First-principles data

| crystal | symmetry | case | method | remark | result |
|---|---|---|---|---|---|
| C10H6N4O5Zn | P-1 | - | r²SCAN+rVV10 | - | field gradient Vzz (Zn) -4.08 ×10²¹ V/m²; field gradient's asymmetry (Zn) 0.70; quadrupole coupling size (Zn) 12.0 MHz; highest NQR line (Zn) 3.34 MHz |
| RbRu2(P2O7)2 | P-1 | - | DFT (r2SCAN) | - | mean Bader basin volume (Rb) 23.9 Å³; mean Bader basin volume (Ru) 11.4 Å³; mean Bader basin volume (P) 2.8 Å³; mean Bader basin volume (O) 14.7 Å³ |
| (010)-oriented CrBa2O4 surface | P21/c | terminated by half a plane of Ba2O2 over Ba, pattern: 2 of 2 that end so | r²SCAN+U | - | outer atoms move out from slab middle (Ba) -0.19 Å; outer atoms move out from slab middle (O) -0.12 Å |
| LaPt2Al3 | P6/mmm | - | DFT-PBEsol | - | lowest optical phonon at the zone centre (negative if imaginary) 86.88 cm⁻¹; resistivity from phonons at 300 K (in the basal plane) 31.60 μΩ cm; resistivity from phonons at 300 K (along c) 18.96 μΩ cm; electron-phonon coupling constant λ 0.910; electrons' mean free path at 300 K 5.890 nm |
| CsGaBr6 | P1 | - | EV93 | - | mean electronic relative permittivity 2.986; long-wavelength refractive index (mean over directions) 1.728 |
| Pt3AuAs8 | R-3 | - | DFT (r2SCAN) | - | nearest neighbours (As–As) 2.43 Å; nearest neighbours (Pt–As) 2.51 Å; nearest neighbours (Au–As) 2.59 Å |
| Ca2BiO6As | Cmc21 | point defect Mo(As) | r²SCAN with HSE06 band edges | - | unpaired electrons (charge +1) 0.00; unpaired electrons (charge 0) 1; unpaired electrons (charge -1) 0.00 |
| TlClO3 (thallium(I) chlorate) | R3m | p-type transport | HSE06 + SOC | - | Seebeck coefficient at 900 K (doping 1e+18 per cm³) 841 μV/K; Seebeck coefficient at 900 K (doping 1e+19 per cm³) 643 μV/K; Seebeck coefficient at 900 K (doping 1e+20 per cm³) 444 μV/K; Seebeck coefficient at 900 K (doping 1e+21 per cm³) 248 μV/K |
| AuY4Te3 | Cmmm | - | r²SCAN+rVV10 | - | calculated band gap 0.0 eV |
| post-titanite CaGe2O5 | - | point defect Ca(i) | r²SCAN with HSE06 band edges | further charges may be stable | unpaired electrons (charge +2) 0.00; unpaired electrons (charge +1) 1 |
| Sn2InTe3 | P-3m1 | - | r²SCAN+rVV10 | - | density 6.55 g/cm³; energy above competing phases 29 meV/atom; cohesive energy 3.13 eV/atom; states at Fermi level 0.35 per eV per atom |
| GaRuCoMn | F-43m | - | DFT (r2SCAN) | - | log moment slope with log volume 1.08; hydrostatic bulk modulus 183 GPa |
| Ba2CuAs2O8 | C2/m | - | r²SCAN+U | - | field gradient Vzz (Ba) -7.01 ×10²¹ V/m²; field gradient's asymmetry (Ba) 0.08; quadrupole coupling size (Ba) 40.0 MHz; highest NQR line (Ba) 20.0 MHz; field gradient Vzz (Cu) -8.67 ×10²¹ V/m²; field gradient's asymmetry (Cu) 0.11 |
| CrGdOSe2 | C2/m | - | hybrid DFT (HSE06) | - | calculated least direct gap 1.09 eV |
| CaMgAl4 | F-43m | - | DFT (r2SCAN) | - | bulk modulus 63 GPa |
| Al5Co3Be4O16 | Pm | - | r²SCAN+U | - | density 4.40 g/cm³; energy above competing phases 27 meV/atom |
| RhBaO6I | P312 | at 5 GPa | DFT (LDA) | - | calculated band gap 1.8 eV |
| La3Sn | Pm-3m | - | DFT (r2SCAN) | - | unscreened plasma energy of free electrons 4.12 eV; lowest plasmon 9.91 eV; plasmonic quality −ε1/ε2 at 633 nm 0.38; sunlight absorbed by an opaque piece 37 %; daylight through a 10 nm film 27 %; mean interband ε2 from 800 to 2500 nm 41 |
| VMnF4 | Cmmm | T = 300 K | r²SCAN+U | - | lattice thermal conductivity (a) 7.1 W/(m K); lattice thermal conductivity (b) 7.8 W/(m K); lattice thermal conductivity (c) 14 W/(m K) |
| ZrTi2Fe3 | P4/mmm | (110) surface, 8.4 Å film | BEEF-vdW | - | density of states within about 0.2 eV of the Fermi level 0.871 states/eV per atom; spin polarisation near the Fermi level -35.36 %; largest spin moment on one atom 1.435 μB |
| NbBr4 | C2/m | - | r²SCAN+rVV10 | - | bulk over shear modulus 1.80; longitudinal sound speed 2.61 km/s; transverse sound speed 1.47 km/s; mean sound speed 1.64 km/s; Debye temperature 159 K; minimum lattice thermal conductivity 0.33 W/(m K) |
| B6AsP3Sb2 | P1 | - | hybrid DFT (HSE06) | - | calculated band gap 1.2 eV |
| Ca2Ag12Al5 | R-3m | - | DFT (r2SCAN) | - | shear modulus 34.1 GPa; Young's modulus 90.4 GPa; Poisson ratio 0.33; density 7.06 g/cm³; hydrostatic bulk modulus 86.5 GPa; universal anisotropy index 0.13 |
| Sn3Au2Pd3 | R-3m | - | DFT-PBEsol | - | calculated band gap 0.0 eV |